Computed values

Compound  Space group  Theory  Result
WRe3Be8  P3m1  DFT (r2SCAN)  energy above the hull (EAH) 0.0 meV per atom; cohesive energy per atom 5.48 eV atom⁻¹; electronic density of states at the Fermi level N(E_F) 0.24 per eV per atom; γ_band 6.7 mJ/(mol K²); density 11.41 g/cc; formation energy with SOC -0.392 eV atom⁻¹
Mn5SnO8  I-4m2  r2SCAN+U  energy above the hull (EAH) 98 meV per atom; electronic density of states at the Fermi level N(E_F) 0.29 per eV per atom; γ_band 9.7 mJ/(mol K²); density 5.21 g/cc; formation energy with SOC -1.925 eV atom⁻¹